First-principles data

MACE-MPA-0+D3(BJ) (machine-learned potential) predicts that HfSnS4 (Cm) has a unit cell volume (Z = 2) of 262.3 Å³.
r2SCAN+rVV10 gives MgAg4Bi2 (C2/m, no. 12) a unit cell volume of 3163 Å³ and a number of atoms in the cell of 140.
r2SCAN predicts that K2SrHgF8 (P2/m, no. 10) has a unit cell volume of 198.4 Å³ and a number of formula units Z of 1.
PBEsol predicts that CaF2 (Fm-3m) has a unit cell volume of 159.7 Å³ and a number of formula units Z of 4.
r2SCAN predicts that rhombohedral perovskite potassium niobium oxide has a unit cell volume (hexagonal axes) of 195.2 Å³ and a number of atoms in the cell of 15.
r2SCAN gives Gd2Ru6Zn11 (R-3m, no. 166) a unit cell volume (hexagonal axes, Z = 3) of 893.8 Å³.
MACE-MPA-0 (machine-learned potential) predicts that K2TaNbO6 (P4mm) has a unit cell volume (10 atoms) of 133.8 Å³.
r2SCAN gives Sc3GeN (Pm-3m) a unit cell volume of 82.20 Å³, a number of formula units Z of 1 and a volume per atom of 16.44 Å³.
PBEsol predicts that niobium monoarsenide (I4_1md, no. 109) has a unit cell volume of 137.2 Å³, a number of formula units Z of 4 and a volume per atom of 17.15 Å³.
GFN1-xTB (tight binding) gives Ag9Li (Pmmm, no. 47) a unit cell volume of 186.5 Å³, a number of atoms in the cell of 10 and a volume per atom of 18.65 Å³.
PET-OMAD-S (machine-learned potential) predicts that TiPt3Si4 (Pm, no. 6) has a unit cell volume of 119.8 Å³ and a number of atoms in the cell of 8.
r2SCAN gives Sc9Ni5Ge8 (Immm, no. 71) a unit cell volume of 742.3 Å³, a number of formula units Z of 2 and a volume per atom of 16.87 Å³.
r2SCAN+rVV10 gives BaRhPb (Pnma, no. 62) a unit cell volume of 314.6 Å³, a number of atoms in the cell of 12 and a volume per atom of 26.22 Å³.
r2SCAN+U predicts that BaMgScF7 (P2_1/c, no. 14) has a unit cell volume of 540.8 Å³ and a number of atoms in the cell of 40.
r2SCAN+rVV10 gives NaFe2SbO4(SO4)2 (P-1, no. 2) a unit cell volume of 470.2 Å³ and a number of atoms in the cell of 36.
r2SCAN+D4+SOC predicts that Ba3SrCa2S6 (Cm, no. 8) has a unit cell volume of 682.6 Å³ and a number of atoms in the cell of 24.
PET-OMat-S+D3(BJ) (machine-learned potential) predicts that CsSrP (P4/nmm, no. 129) has a unit cell volume (Z = 2) of 226.8 Å³.
r2SCAN gives Mg2Au2Ga (C2/m) a unit cell volume (Z = 2) of 187.9 Å³.
HSE06 gives layered perovskite Ca3Ti2O7 a unit cell volume (48 atoms) of 568.8 Å³ and a volume per atom of 11.85 Å³.
vdW-DF-C09 predicts that zinc-blende cadmium(II) selenide (F-43m, no. 216) has a unit cell volume (Z = 4) of 228.3 Å³.
SevenNet-0 (machine-learned potential) predicts that CoNiPd2Ge2Si2 (Pm, no. 6) has a unit cell volume (Z = 1) of 113.0 Å³.
r2SCAN+rVV10 gives KP7 (P21/m) a unit cell volume of 425.4 Å³ and a number of formula units Z of 2.
rev-vdW-DF2 predicts that CrMoO6 (P2_1/m, no. 11) has a unit cell volume (Z = 2) of 197.2 Å³.
r2SCAN+rVV10 predicts that NaYTe2 (R-3m, no. 166) has a unit cell volume (hexagonal axes) of 375.5 Å³ and a number of atoms in the cell of 12.
AM05 predicts that CdSb2 (Pna2_1, no. 33) has a unit cell volume (12 atoms) of 425.9 Å³.
r2SCAN predicts that TiW2 (I4/mmm) has a unit cell volume of 95.58 Å³ and a number of formula units Z of 2.
PBEsol+D3(BJ) gives Zn2AlNSe2 (Cmc2_1, no. 36) a unit cell volume (Z = 4) of 420.3 Å³.
HSE06 gives Ta3S (Pm-3n, no. 223) a unit cell volume (8 atoms) of 130.5 Å³.
HSE06 gives RbGeCl3 (Pmn21) a unit cell volume (Z = 2) of 312.9 Å³.
PBE gives Ag2NiSn (Fm-3m, no. 225) a unit cell volume of 276.7 Å³ and a number of formula units Z of 4.
PET-MAD (a learned potential that was trained on r2SCAN), at its own relaxed structure and not DFT's predicts that indium(III) fluoride (R-3c, no. 167) has a unit cell volume (hexagonal axes) of 347.3 Å³, a number of atoms in the cell of 24 and a volume per atom of 14.47 Å³.
PBEsol gives WMoS3O (P1, no. 1) a unit cell volume (Z = 2) of 185.3 Å³.